Calculated properties

[PBEsol] Ca3LaGe2(010) surface (Pmc21): surface energy σ = 0.65 J m⁻²
[r2SCAN+rVV10] rutile GeO2(110) surface (P42/mnm): surface energy σ = 1.47 J m⁻²
[rev-vdW-DF2] TiAg2(10-11) surface (P6/mmm), film thickness 11.1 Å (remark: doubtful: it includes the strain energy of another functional's geometry): surface energy σ = 1.41 J m⁻²
[r²SCAN] BaPd5 (P6/mmm), (11-20) surface: surface energy σ = 1.26 J m⁻²
[r2SCAN+rVV10] Ag2HgSnTe4(213) surface (I-4): surface energy σ = 0.42 J m⁻²
[r²SCAN] V2H(310) surface (P42/mnm): surface energy σ = 1.94 J m⁻²
[r²SCAN] NbMnFeAl(100) surface (F-43m): surface energy σ = 2.16 J m⁻²
[r2SCAN+rVV10] Mg2HgTe2Se(310) surface (Cmc21): surface energy σ = 0.40 J m⁻²